triclinic C16H12O2S9 in P-1
functional: r²SCAN+rVV10
occupation n_2p per C atom: 2.5
occupied C 2p band centre relative to the VBM: -6.61 eV
occupation n_1s per H atom: 0.6
occupied H 1s band centre relative to the VBM: -7.30 eV
occupation n_2p per O atom: 4.3
occupied O 2p band centre relative to the VBM: -6.00 eV